DFT results

| Formula | Space group | Theory | Result |
|---|---|---|---|
| MgCdS2 | P-4m2 | r2SCAN | single-crystal elastic constant C11 92.4 GPa; single-crystal elastic constant C12 35.7 GPa; single-crystal elastic constant C13 53.0 GPa; single-crystal elastic constant C33 71.8 GPa; single-crystal elastic constant C44 28.3 GPa; single-crystal elastic constant C66 10.8 GPa |
| SrCaPb | Pnma | r2SCAN | single-crystal elastic constant C11 50.1 GPa; single-crystal elastic constant C12 17.0 GPa; single-crystal elastic constant C13 14.4 GPa; single-crystal elastic constant C22 59.0 GPa; single-crystal elastic constant C23 24.8 GPa; single-crystal elastic constant C33 52.1 GPa |
| Sn₂TeS₃ | #12 | r²SCAN+rVV10 | single-crystal elastic constant C46 -0.7 GPa |
| CaCu(CO3)2 | P-1 | r2SCAN | single-crystal elastic constant C24 -11.4 GPa; single-crystal elastic constant C25 -16.2 GPa; single-crystal elastic constant C26 8.7 GPa; single-crystal elastic constant C34 -15.9 GPa; single-crystal elastic constant C35 -7.9 GPa; single-crystal elastic constant C36 3.3 GPa |
| BeCsI₃ | #12 | r²SCAN+rVV10 | single-crystal elastic constant C11 18.6 GPa; single-crystal elastic constant C12 9.6 GPa; single-crystal elastic constant C13 6.2 GPa; single-crystal elastic constant C22 23.7 GPa; single-crystal elastic constant C23 10.1 GPa; single-crystal elastic constant C33 18.6 GPa |
| Sn₄Cu₂Ba₃ | #12 | r2SCAN | single-crystal elastic constant C44 24.4 GPa; single-crystal elastic constant C55 26.6 GPa; single-crystal elastic constant C66 23.3 GPa; single-crystal elastic constant C15 -4.7 GPa; single-crystal elastic constant C25 -7.2 GPa; single-crystal elastic constant C35 -7.6 GPa |
| C₁₀H₆CdN₁₂ | #141 | r²SCAN+rVV10 | single-crystal elastic constant C11 53.9 GPa; single-crystal elastic constant C12 31.8 GPa; single-crystal elastic constant C13 6.5 GPa; single-crystal elastic constant C33 45.3 GPa; single-crystal elastic constant C44 2.6 GPa; single-crystal elastic constant C66 -0.2 GPa |
| stringhamite (CaCuSiO₄·H₂O) | - | r2SCAN | single-crystal elastic constant C11 146 GPa; single-crystal elastic constant C12 59.4 GPa; single-crystal elastic constant C13 56.7 GPa; single-crystal elastic constant C22 151 GPa; single-crystal elastic constant C23 69.8 GPa; single-crystal elastic constant C33 193 GPa |
| MnZrC | #189 | r2SCAN | single-crystal elastic constant C11 267 GPa; single-crystal elastic constant C12 148 GPa; single-crystal elastic constant C13 115 GPa; single-crystal elastic constant C33 353 GPa; single-crystal elastic constant C44 139 GPa |
| Zn₃Pd₂Hf | #191 | r2SCAN | single-crystal elastic constant C11 228 GPa; single-crystal elastic constant C12 118 GPa; single-crystal elastic constant C13 96.7 GPa; single-crystal elastic constant C33 260 GPa; single-crystal elastic constant C44 50.3 GPa |
| Ta₂Co₄O₉ | #165 | r²SCAN+U | single-crystal elastic constant C11 285 GPa; single-crystal elastic constant C12 150 GPa; single-crystal elastic constant C13 119 GPa; single-crystal elastic constant C33 272 GPa; single-crystal elastic constant C44 46.3 GPa; single-crystal elastic constant C14 9.4 GPa |
| Sr₅SeS₄ | #12 | r²SCAN+rVV10 | single-crystal elastic constant C46 -10.1 GPa |
| Ti4CrSi3 | I4/mcm | r2SCAN | single-crystal elastic constant C11 301 GPa; single-crystal elastic constant C12 81.9 GPa; single-crystal elastic constant C13 53.4 GPa; single-crystal elastic constant C33 299 GPa; single-crystal elastic constant C44 72.7 GPa; single-crystal elastic constant C66 124 GPa |
| AlGa₄ | #123 | r2SCAN | single-crystal elastic constant C11 78.0 GPa; single-crystal elastic constant C12 45.7 GPa; single-crystal elastic constant C13 46.4 GPa; single-crystal elastic constant C33 118 GPa; single-crystal elastic constant C44 1.7 GPa; single-crystal elastic constant C66 10.9 GPa |
| NbHf₂C₂ | #15 | r2SCAN | single-crystal elastic constant C44 128 GPa; single-crystal elastic constant C55 174 GPa; single-crystal elastic constant C66 107 GPa; single-crystal elastic constant C15 -24.2 GPa; single-crystal elastic constant C25 2.5 GPa; single-crystal elastic constant C35 -0.6 GPa |
| SrGeP2 | I-42d | r2SCAN | single-crystal elastic constant C11 127 GPa; single-crystal elastic constant C12 50.8 GPa; single-crystal elastic constant C13 34.1 GPa; single-crystal elastic constant C33 49.1 GPa; single-crystal elastic constant C44 21.3 GPa; single-crystal elastic constant C66 0.6 GPa |
| MnCu₃Se₄ | #215 | r2SCAN | single-crystal elastic constant C11 52.4 GPa; single-crystal elastic constant C12 17.1 GPa; single-crystal elastic constant C44 15.3 GPa |
| SrSiF | #166 | r2SCAN | single-crystal elastic constant C11 120 GPa; single-crystal elastic constant C12 39.9 GPa; single-crystal elastic constant C13 33.2 GPa; single-crystal elastic constant C33 134 GPa; single-crystal elastic constant C44 41.6 GPa; single-crystal elastic constant C14 -3.4 GPa |
| low-temperature triclinic iridium ditelluride | - | r²SCAN+rVV10 | single-crystal elastic constant C45 1.0 GPa; single-crystal elastic constant C46 0.9 GPa; single-crystal elastic constant C56 -14.8 GPa |
| barium zinc oxysulfide | #63 | r2SCAN | single-crystal elastic constant C44 30.3 GPa; single-crystal elastic constant C55 31.5 GPa; single-crystal elastic constant C66 52.9 GPa |
| HfPSe | #71 | r2SCAN | single-crystal elastic constant C44 75.6 GPa; single-crystal elastic constant C55 90.3 GPa; single-crystal elastic constant C66 63.4 GPa |
| FeAsO4 | P-1 | r²SCAN+U | single-crystal elastic constant C11 63.3 GPa; single-crystal elastic constant C12 37.0 GPa; single-crystal elastic constant C13 2.3 GPa; single-crystal elastic constant C22 112 GPa; single-crystal elastic constant C23 29.3 GPa; single-crystal elastic constant C33 139 GPa |
| Al₂₀Ti₂Pr | #227 | r2SCAN | single-crystal elastic constant C11 165 GPa; single-crystal elastic constant C12 57.7 GPa; single-crystal elastic constant C44 71.9 GPa |
| Ga₆Rh₅Co | #71 | r2SCAN | single-crystal elastic constant C11 299 GPa; single-crystal elastic constant C12 170 GPa; single-crystal elastic constant C13 129 GPa; single-crystal elastic constant C22 269 GPa; single-crystal elastic constant C23 166 GPa; single-crystal elastic constant C33 295 GPa |